Within DFT (r2SCAN), Ir2 Ni1 (space group P-3m1, No. 164) (+0.75% (11-20) biaxial strain) is found to have an ε_⊥ (normal to the (11-20) plane) of -0.453 %.

Within DFT (LDA), Au1 Mo7 (space group P4/mmm, No. 123) is found to have a density of states within about 0.2 eV of the Fermi energy of 0.873 states/eV per atom.

Pd7Bi2Te2 (space group C2/m) was studied in DFT (r2SCAN), where its imaginary part of the interband dielectric function at 0.5 eV equals 65, its imaginary part of the interband dielectric function at 0.75 eV equals 51, its imaginary part of the interband dielectric function at 1 eV equals 36, its imaginary part of the interband dielectric function at 1.25 eV equals 28, its imaginary part of the interband dielectric function at 1.5 eV equals 23 and its imaginary part of the interband dielectric function at 2 eV equals 18.

Ba2 Pd2 Zn1 (space group C2/c, No. 15) was studied in DFT (r2SCAN), where its unscreened plasma frequency equals 2.77 eV, its root-mean-square Fermi velocity equals 3.59 ×10⁵ m/s, its product of electrical resistivity ρ and carrier mean free path λ equals 24.5 ×10⁻¹⁶ Ω m², its ω_p,min equals 2.17 eV, its ω_p,max equals 3.11 eV and its ρ × λ (best axis) equals 19.7 ×10⁻¹⁶ Ω m².

Co2 Sn1 U2(100) surface (space group P4/mbm, No. 127) (film thickness 7.2 Å) was studied in DFT (LDA), where its work function equals 3.41 eV.

Within hybrid DFT (HSE06), Ca2 O7 V2 (space group P-1, No. 2) is found to have a magnetic moment per atom of 0.00 μ_B/atom.

Hf1 Te1 (space group P4/nmm, No. 129) was studied in r2SCAN+rVV10, where its DOS(E_F) (with SOC) equals 0.49 per eV per atom.

Ba1 Fe1 S5 Sm2 (space group I4/mcm, No. 140) was studied in DFT (r2SCAN), where its highest spin magnetic moment μ_spin in any atom-centred sphere with 4f moments left out equals 3.22 μB.

Cu3 O1 P1 Se3 (space group Cm, No. 8) was studied in DFT (r2SCAN), where its ⟨V_Bader⟩(Cu) equals 15.1 Å³, its ⟨V_Bader⟩(P) equals 12.0 Å³, its ⟨V_Bader⟩(O) equals 16.3 Å³ and its ⟨V_Bader⟩(Se) equals 25.8 Å³.

Within DFT (r2SCAN), F4 Hg1 Yb1 (space group P4/mmm, No. 123) is found to have a reflectivity at 450 nm of 4 %, a reflectivity at 550 nm of 3 %, a reflectivity at 633 nm of 4 % and a reflectivity at 650 nm of 4 %.

Within DFT (r2SCAN), the ScPt/CdS(000-1) interface is found to have a specific interface energy γ_i of -0.56 J m-2.

A C-for-N substitution (C_N) in orthorhombic MgSiN₂ (Wyckoff position 4a (0.11, 0.16, 0.42)) was studied in hybrid DFT (HSE06), where its (+1/0) thermodynamic transition level above the valence band edge equals 0.72 eV, its (+1/0) thermodynamic transition level below the conduction band edge equals 4.81 eV, its (0/-1) thermodynamic transition level above the valence band edge equals 1.94 eV and its (0/-1) thermodynamic transition level below the conduction band edge equals 3.59 eV.

As1 I1 Mg4 Se2 (space group I-4, No. 82) was studied in DFT (PBEsol) (remark: doubtful), where its orientationally averaged effective hole mass (harmonic average) equals 0.989 m0.

A Ni-for-Zr substitution (Ni_Zr) in monoclinic ZrO₂ (space group P2₁/c, No. 14) was studied in r2SCAN with HSE06 band edges, where its E_ZPL (electron capture, initial charge -1) equals 3.33 eV, its lattice reorganization energy λ (e⁻ capture, initial q = -1) equals 1.02 eV, its mean phonon energy ħω for electron capture at q = -1 equals 69 meV, its Huang–Rhys factor S (lower bound, electron capture, q = -1) equals 14.7, its classical barrier for nonradiative electron capture in the -1 charge state equals 1.32 eV and its emission peak energy for radiative electron capture in charge state -1 equals 2.31 eV.

Within r2SCAN+rVV10, F2 O6 P2 Ti1(0001) surface (space group P-3, No. 147) (F-terminated, with P beneath, from the bulk band edges) is found to have a VBM depth below vacuum of 8.79 eV.

Within hybrid DFT (HSE06), F-43m CdSe(110) on P-4m2 AlInAs2(100) [zincblende (110)], fit 3 (remark: this method missed its lab check) is found to have a hole barrier from CdSe into AlInAs₂ of -0.79 eV and an electron barrier from AlInAs₂ into CdSe of -0.82 eV.

Within r2SCAN+U+rVV10 shifted to the HSE06 gap, Cl6 Nb1 V1 (space group P-31m, No. 162) is found to have a calculated blueshift of the absorption onset from the bandgap of 0.91 eV, a direct absorption edge (α = 10 μm⁻¹) of 2.76 eV, a direct-transition absorption coefficient α(589 nm) of 0.22 per μm and an ideal solar conversion efficiency of a 0.5 micron thick PV cell without phonon-assisted absorption of 17.7 %.

Within DFT (r2SCAN), F6 Na4 Pb1 (space group Cmcm, No. 63) is found to have an electron effective mass along [001] of 0.71 m0, an effective electron mass in the a direction of 0.78 m0 and an electron mass parallel to the b-axis of 1.2 m0.

Within Boltzmann equation in r2SCAN+U, Al1 B1 Be1 O6 Ti1 (space group R3, No. 146) (temperature: 300) is found to have an orientation-averaged phonon thermal conductivity at room temperature from r²SCAN+U Boltzmann transport calculations of 15.65 W/(m K), a r2SCAN+U BTE phonon thermal conductivity κ_ph in the direction of poorest heat conduction at room temperature of 13.79 W/(m K), a r2SCAN+U Boltzmann-transport phonon thermal conductivity anisotropy factor (highest/lowest direction) at room temperature of 1.20, an average frequency-normalised phonon broadening at room temperature from r2SCAN+U Boltzmann transport calculations of 0.88 % and an off-diagonal share of the phonon thermal conductivity at room temperature in an r2SCAN+U BTE calculation of 1.90 %.

Within DFT (r2SCAN), Au1 Cu1 Pd2 Sc4 (space group R-3m, No. 166) is found to have a real part of the relative permittivity at 633 nm of -4.6 and an imaginary part of the relative permittivity at 633 nm of 5.3.

Within DFT (r2SCAN), Ga7 Mg3 Pd4 (space group C2/m, No. 12) is found to have a resistivity–mean free path product along the worst axis of 22.5 ×10⁻¹⁶ Ω m².

Gd1 Ni2 Sn2 (space group P4/nmm, No. 129) was studied in DFT (r2SCAN) (remark: has imaginary modes; without LO-TO splitting), where its highest phonon wavenumber at q = 0 (without LO–TO splitting) equals 248 cm-1.

Al1 Bi1 Ca2 O6 (space group P2₁/c, No. 14) was studied in DFT (r2SCAN), where its one-dimensional r.m.s. amplitude of vibration of calcium atoms at 298 K equals 0.080 Å, its one-dimensional r.m.s. amplitude of vibration of bismuth atoms at 298 K equals 0.054 Å, its one-dimensional r.m.s. amplitude of vibration of aluminum atoms at 298 K equals 0.063 Å and its one-dimensional r.m.s. amplitude of vibration of oxygen atoms at 298 K equals 0.080 Å.

In1 Sb1 Te4 (space group C2/m, No. 12) was studied in r2SCAN+rVV10, where its atomic volume equals 31.0 Å³/atom.